First-principles data

formula  space group  method  result
LaZrBi  P4/nmm  vdW-DF2  unit cell volume (Z = 2) 191.9 Å³
Be<sub>2</sub>SnGeP<sub>4</sub>  I-4  HSE12s  unit cell volume 294.6 Å³; number of formula units Z 2; volume per atom 18.41 Å³
LaYO<sub>2</sub>Se  I4mm  PBEsol  unit cell volume (Z = 2) 185.6 Å³; volume per atom 18.56 Å³
Pt<sub>6</sub>PbAl  P4/mmm  revTPSS  unit cell volume 125.3 Å³; number of atoms in the cell 8; volume per atom 15.66 Å³
In<sub>3</sub>Ga<sub>2</sub>As<sub>2</sub>Sb<sub>3</sub>  I-4m2  PBEsol  unit cell volume 591.2 Å³; number of atoms in the cell 20
rutile SnO<sub>2</sub>  P4<sub>2</sub>/mnm  PBEsol  unit cell volume (6 atoms) 73.05 Å³
tetragonal ordered CdS₀.₂₅Se₀.₂₅Te₀.₅  I4̄2m, #121  LDA  unit cell volume 472.6 Å³; number of atoms in the cell 16
TiMoCN  P3m1  PBEsol  unit cell volume (Z = 2) 80.18 Å³
TaW<sub>3</sub>  Cmcm  optB88-vdW  unit cell volume (Z = 4) 264.9 Å³; volume per atom 16.56 Å³
HfTiSnS6  R3  rVV10  unit cell volume (hexagonal axes) 600.6 Å³; number of atoms in the cell 27; volume per atom 22.24 Å³
SrMgRh<sub>2</sub>Ge<sub>2</sub>  P4mm  r2SCAN  unit cell volume (6 atoms) 123.6 Å³
Ba<sub>2</sub>Sr<sub>2</sub>CaO<sub>5</sub>  Cm  r2SCAN  unit cell volume 363.2 Å³; number of atoms in the cell 20
Ba<sub>3</sub>Ti<sub>2</sub>SnO<sub>9</sub>  P4/mmm  SevenNet-l3i5 (machine-learned potential)  unit cell volume 204.6 Å³; number of atoms in the cell 15
AuGaTeSe  P4mm  SevenNet-l3i5 (machine-learned potential)  unit cell volume 188.6 Å³; number of atoms in the cell 8
ordered Hf<sub>0.5</sub>Zr<sub>0.5</sub>O<sub>2</sub>  I4<sub>1</sub>/a  PBEsol  unit cell volume (24 atoms) 264.5 Å³
RbGdZnO<sub>3</sub>  Cmcm  r2SCAN  unit cell volume (24 atoms) 419.3 Å³; volume per atom 17.47 Å³